Computed values

PBEsol run on Ba2HfZrF12 (space group C222), +1.5% biaxial strain in the (100) plane finished: strain energy = 2.835 meV per atom, direction-averaged in-plane stress σip (positive for tension) = 2.584 GPa
r2SCAN run on Ca₃SeF₃ (space group R-3, no. 148) finished: heat of formation = -3.3 eV/atom
r2SCAN run on CsHf₂(PO₄)₃ (space group R-3c, no. 167) finished: high-frequency edge of the phonon DOS = 1227 cm⁻¹, phonon band center = 469 cm⁻¹, Debye characteristic temperature from the first moment of the phonon spectrum = 900 K, largest frequency gap in the phonon band structure = 360 cm⁻¹, zero-point vibrational energy = 87.3 meV per atom, isochoric specific heat capacity (298 K) = 0.388 kJ/(kg K)
TM run on ordered Mg₀.₇₅Zn₀.₂₅O (space group P4/mmm, no. 123), under uniaxial strain of -4.5% in the [100] direction finished: strain energy = 19.27 meV per atom, uniaxial stress σ (positive in tension) = -14.74 GPa
r2SCAN run on Nb₄GaC₃ (space group P6₃/mmc, no. 194) finished: average on-site harmonic force constant for niobium = 276 N/m, average on-site harmonic force constant for gallium = 95 N/m, average on-site harmonic force constant for carbon = 251 N/m
r2SCAN + spin-orbit coupling run on Na2PdTeO6 (space group P-31c) finished: energy separation of the spin-split valence bands = 0.00 meV, linear-in-k valence-band spin-splitting parameter = 0.00 eV Å, spin splitting ΔCB = 0.00 meV, conduction band spin splitting parameter αc = 0.00 eV Å
r2SCAN+rVV10 shifted to the HSE06 gap run on C₇H₉CuIN (space group C2/c, no. 15) finished: refractive index in the long-wavelength limit = 1.86, ion-clamped dielectric constant = 3.46, 589 nm refractive index = 1.92, birefringence in the long-wavelength limit = 0.213, refractive-index anisotropy at 589 nm = 0.241, direct absorption onset at α = 1 μm⁻¹ = 3.14 eV
r2SCAN run on platinum(IV) sulfide (PtS₂) (space group P6₃mc, no. 186) finished: computed Eg (direct) = 1.276 eV
DD-RSH-CAM run on BiCuO2 (space group P21/m), Ni on Cu's site finished: E(0/+) - E_VBM = 2.11 eV, E_CBM - E(0/+) = 0.37 eV
r2SCAN+rVV10 run on film of P6₃/mmc Nd(0001) on Pm-3m VIr₃(111) finished: work of interfacial separation = 3.88 J m-2, shortest nearest-neighbour distance across the interface = 2.77 Å, contact potential difference Φ(film) − Φ(substrate) = -2.19 eV
PET-OMat-S (machine-learned potential) run on Nb₄Mn (space group I4/m, no. 87) finished: lowest zone-centre optic mode frequency (negative when imaginary) = 143.5 cm⁻¹
r2SCAN shifted to the HSE06 gap run on LiBiPd2O4 (space group P4/nmm) finished: computed blueshift of the absorption onset from the bandgap = 0.58 eV, direct absorption onset at α = 10 μm⁻¹ = 2.90 eV, α_dir(589 nm) = 0.00 per μm, theoretical maximum power conversion efficiency of a 0.5 μm thick solar cell from direct absorption = 11.8 %